- L11 CuPt: r2SCAN meta-GGA ⟨vF⟩ 8.025 10⁵ m/s, direction-averaged Drude plasma frequency 7.189 eV, free-carrier plasma energy in the ab plane 8.050 eV, bare c-axis plasma frequency ωp,c 5.042 eV, orientationally averaged ρλ figure of merit 8.148 10⁻¹⁶ Ω m², resistivity–mean free path product in the basal plane 6.596 10⁻¹⁶ Ω m²